Simulation summary

Crystal	Symmetry	Theory	Electrical resistivity due to phonon scattering at 300 K along the least resistive direction [μΩ·cm]	Ratio of the largest to the smallest principal resistivity	Electron-phonon resistivity at 77 K in the Ziman approximation [μΩ·cm]	Phonon-limited temperature coefficient of resistivity α (300 K) [% per K]	Drude relaxation time at 300 K [fs]	PBEsol plasma energy [eV]
C3 N1 Ti4	R-3m	PBEsol	11.94	1.48	0.53	0.529	18.4	4.45